DFT results

Compound, Symmetry, Case, Functional, Remark, Result
RbNaMnS₃, "P1̄, no. 2", -, HSE06, -, calculated band-gap energy 0.00 eV
Ca₂GaGeN, "P2₁/m, no. 11", -, HSE06 + SOC, -, intrinsic Seebeck coefficient at room temperature with DOS scattering 695 μV/K; intrinsic Seebeck coefficient at 600 K with DOS scattering 373 μV/K; intrinsic Seebeck coefficient at 900 K with DOS scattering 266 μV/K
Li₆WN₄, "P4₂/nmc, no. 137", T/K = 300, r²SCAN, -, median phonon mean free path for heat conduction 56 nm; median heat-carrier speed 3.8 km/s; median τ of heat-carrying phonons 13 ps
Lu3In on amorphous SiO2, -, -, r2SCAN with HSE06 band edges, a learned potential made the glass; doubtful, p-type SBH 5.795 eV
Zr₃B₄, "Immm, no. 71", -, PET-OMAD-S (machine-learned potential), -, volume per atom 11.8 Å3/atom
Ca₂Ni₅Ga₄, "Fmmm, no. 69", -, r²SCAN, -, interband contribution to ε_2 at 0.5 eV 95; interband contribution to ε_2 at 0.75 eV 57; interband contribution to ε_2 at 1 eV 34; interband contribution to ε_2 at 1.25 eV 19; interband contribution to ε_2 at 1.5 eV 16; interband contribution to ε_2 at 2 eV 13
LiCa₂FeN₂, "P4₂/mnm, no. 136", -, r²SCAN, -, magnitude of the N quadrupole coupling constant 0.782 MHz; highest N NQR frequency 0.696 MHz
Zr₂VGe₂, "P4/mbm, no. 127", -, r²SCAN, -, electric field gradient (EFG) V_zz at zirconium nuclei 1.93 ×10²¹ V/m²; η of the EFG at Zr 0.36; magnitude of the Zr quadrupole coupling constant 8.20 MHz; highest Zr NQR frequency 2.40 MHz; electric field gradient (EFG) V_zz at vanadium nuclei -0.57 ×10²¹ V/m²; η of the EFG at V 0.83
Ba₂IrPt₃Ge₄, "P4̄m2, no. 115", -, r²SCAN, -, absolute local spin moment on Ir including SOC 0.16 Bohr magnetons
TaHS₂, "R3m, no. 160", -, "r2SCAN+rVV10, harmonic", -, "lowest optical phonon frequency ω_opt(Γ) in r2SCAN (< 0 if imaginary) 262 cm^-1; largest vibrational wavenumber at the Brillouin-zone centre (r2SCAN, LO shift omitted) 1468 cm^-1; r2SCAN frequency of the softest cell-doubling mode (imaginary shown as negative) 23 cm^-1; largest imaginary phonon frequency (r2SCAN, given as negative, 0 if none) 0 cm^-1; max. phonon freq. (r2SCAN) 1524 cm^-1; phonon DOS centroid (r2SCAN) 509 cm^-1"
Zr₃Pt₃Zn₂Al, "Amm2, no. 38", -, r²SCAN, -, volume per atom 17.5 Å3/atom
MgAg₂Ga, "P6₃/mmc, no. 194", -, r²SCAN, -, volume per atom 18.3 Å3/atom